DFT results

r2SCAN+SOC gives Ag2ScTi2S6 [P-31m] an orbital moment of Ti for c-axis magnetisation of -0.007 μ_B and a Ti orbital magnetic moment (spin quantization axis along [1 −1 0]) of -0.010 μ_B. r2SCAN+rVV10 shifted to the HSE06 gap gives Na2Pb3NpSe6 [C2/m] a RI (long-wavelength limit) of 2.88, an electronic contribution to the dielectric constant of 8.32, an index of refraction at 589 nm of 3.30, an optical anisotropy Δn in the long-wavelength limit of 0.151, a Δn(589 nm) of 0.291 and a direct absorption edge (α = 1 μm⁻¹) of 1.81 eV. r2SCAN+U predicts that Co2Mn3O8 [Pmn21] has a maximum phonon wavenumber of 722 cm-1, an average phonon frequency ⟨ω⟩ of 411 cm-1, a Debye characteristic temperature from the first moment of the phonon spectrum of 788 K, a maximum phonon gap of 0 cm-1, a zero-point energy of 76.3 meV atom⁻¹ and a heat capacity per unit mass at constant volume and 298 K of 0.565 J/(g K). r2SCAN+rVV10 predicts that C18H6Ca3O12 [R-3] has a mean atoms-in-molecules (AIM) charge on Ca of 1.67 e, a mean atoms-in-molecules (AIM) charge on H of 0.10 e, a mean atoms-in-molecules (AIM) charge on C of 0.57 e and a mean atoms-in-molecules (AIM) charge on O of -1.32 e. DFT-r2SCAN gives Ba2Sr3In4 [P-3m1] an optical dielectric constant (real part, 633 nm) of -6.1 and an Im(ε) at 633 nm of 12. r2SCAN+rVV10 shifted to the HSE06 gap predicts that NiGeS3 [C2/m] has a theoretical absorption onset energy minus bandgap of 0.31 eV, a direct absorption edge (α = 10 μm⁻¹) of 3.43 eV, a direct optical absorption coefficient α at λ = 589 nm of 0.00 per μm and an ideal solar cell efficiency for a 0.5 μm thick absorber with direct absorption only of 6.5 %. r2SCAN with HSE06 band edges gives Li_Zn in Zn2TaN3 [Cmc21] (in equilibrium with the competing phases the host would decompose into) (remark: further charges may be stable) a formation energy at the VBM for charge state +1 of 3.24 eV, a formation energy at the VBM for charge state 0 of 2.66 eV and a formation energy at the VBM for charge state -1 of 3.02 eV. DFT-r2SCAN predicts that Ba2Sr5Ca3 [C2/m] has a crystal binding energy relative to isolated atoms of 1.89 eV/atom and a volumetric mass density of 2.50 g/cm^3. DFT-r2SCAN predicts that CsMgAcF6 [Imma] has an average Bader volume of Cs of 35.8 Å3, an average Bader volume of Mg of 4.5 Å3, an average Bader volume of Ac of 21.9 Å3 and an average Bader volume of F of 16.3 Å3. DFT-r2SCAN predicts that Er4Ni2InGe4 [C2/m] has an energy below which phonons contribute half of the electrical resistivity at 77 K of 12 meV. DFT-r2SCAN predicts that Y5Ga2Sb [I4/mcm] has a heat of formation of -0.8 eV/atom. DFT-r2SCAN predicts that Cu2MnSiTe4 [I-42m] has a compression modulus of 54 GPa. DFT-r2SCAN gives MgIn2GeN4 [I-42m] a heat of formation of -0.4 eV/atom. DFT-r2SCAN predicts that a random alloy of Ni0.25Pd0.75Si [Pnma] has a mixing energy of 23.1 meV atom⁻¹, a solid-solution interaction parameter W of 0.247 eV per shared site, a volumetric mass density of 7.22 g/cm^3 and an excess volume relative to Vegard's law of 0.5 %. DFT-HSE06 gives LaAlTe2 [Pm] a theoretical width of the largest electronic gap close to EF of 0.677 eV and a theoretical gap between the highest occupied and lowest unoccupied levels of 0.677 eV. DFT-r2SCAN gives SrMg4Ni [Pmma] an elastic stiffness C11 of 55.0 GPa, an elastic stiffness C12 of 33.5 GPa, an elastic stiffness C13 of 23.2 GPa, an elastic stiffness C22 of 55.7 GPa, an elastic stiffness C23 of 28.1 GPa and an elastic stiffness C33 of 50.6 GPa. r2SCAN+D3(BJ) predicts that a 2D slab of ThOHCl [R-3m] (thickness of 3 layers) has a cleaving energy of 0.2 J m-2. DFT-r2SCAN gives NaSm3GeS7 [P63] (remark: signs depend on the cell's orientation) a piezoelectric coefficient e14 of -0.10 C/m2, a piezoelectric coefficient e15 of -0.21 C/m2, a piezoelectric coefficient e31 of -0.32 C/m2 and a piezoelectric coefficient e33 of 1.61 C/m2. r2SCAN+U predicts that NiSn(BO3)2 [R-3] (300 K) has a phonon thermal conductivity of 17 W m-1 K-1, an isotopically pure lattice thermal conductivity of 18 W m-1 K-1, a lattice thermal conductivity κL for 100 nm grains of 9.5 W m-1 K-1, a phononic thermal diffusivity of 6.3 mm²/s, a heat capacity at constant volume (Cv) of 2.70 MJ/(m³ K) and a heat-capacity-weighted anharmonic linewidth (% of frequency) of 0.86. DFT-r2SCAN gives the (010) NbGaGe surface [Cmcm] an adsorption energy of the undissociated N2 molecule with the r²SCAN meta-GGA of -0.35 eV. PBEsol+SOC gives LaPtSi2 [Cmcm] a superconducting gap Δ of 0.024 meV, a London magnetic penetration depth of 55 nm, a coherence length ξ of 3800 nm, a phonon-enhanced Sommerfeld coefficient of 4.6 mJ/(K² mol of formula units), a D(EF) including both spins of 0.36 per eV per atom and an unscreened plasma frequency of 4.2 eV. DFT-r2SCAN gives Mg5IrAu [P4/mmm] a dNN(Mg–Ir) of 2.68 Å, a distance between nearest magnesium atoms of 2.81 Å and a dNN(Mg–Au) of 2.91 Å. DFT-HSE06 predicts that KAlSe2 [I4/mcm] (+1.2% (001) biaxial strain) has a volume of 27 Å3/atom. DFT-r2SCAN gives ordered AlAs0.5Sb0.5 [Pmn21] a lowest zone-center optical phonon frequency (negative if imaginary) of 66.92 cm-1, an average κL at 300 K of 40.92 W m-1 K-1 and a mean phonon thermal conductivity κph at 300 K, excluding phonon-isotope scattering of 41.89 W m-1 K-1. DFT-HSE06 gives Ta_Zr in SrZrF6 [Cmme] an ε(0/+1) − Ev of 6.59 eV, an Ec − ε(0/+1) of 2.13 eV, an ε(-1/0) − Ev of 8.02 eV and an Ec − ε(-1/0) of 0.70 eV. DFT-r2SCAN gives V5Zn2C3 [R-3m] an imaginary dielectric function ε2 (interband only) at 0.5 eV of 69, an imaginary dielectric function ε2 (interband only) at 0.75 eV of 47, an imaginary dielectric function ε2 (interband only) at 1 eV of 33, an imaginary dielectric function ε2 (interband only) at 1.25 eV of 33, an imaginary dielectric function ε2 (interband only) at 1.5 eV of 30 and an imaginary dielectric function ε2 (interband only) at 2 eV of 23. DFT-r2SCAN gives Rb2ZrCl2I4 [C2/m] a volume of 39 Å3/atom. DFT-r2SCAN predicts that RbKCaF4 [I4mm] has a heat of formation of -3.5 eV/atom. DFT-PBEsol predicts that CaMgAu2In2 [P-3m1] (remark: without LO-TO splitting) has a highest-frequency Γ mode without LO–TO splitting of 222 cm-1. DFT-r2SCAN predicts that SiGe7 [P-4m2] has an a-axis lattice constant of 3.990 Å, a lattice parameter c of 11.26 Å, a volumetric mass density of 4.970 g/cm^3, an avg. NN distance rNN of 2.436 Å, a d_min(Ge–first shell) of 2.415 Å and a first-shell Ge bond distance (max.) of 2.453 Å. r2SCAN+rVV10 predicts that CsRb2PdCl5 [P4/mbm] has an effective hole mass parallel to the ab plane of 6.5 m_e and a hole effective mass along the c axis of 4.0 m_e. r2SCAN+rVV10 predicts that ordered Y3IrTe1.5Se0.5 [C2/m] has an absorption cross section per particle volume (C_abs/V) for a small sphere immersed in water, 400 to 700 nm of 10 μm²/μm³ and an absorption cross section per particle volume (C_abs/V) for a small sphere immersed in water, 700 to 1350 nm of 9.1 μm²/μm³.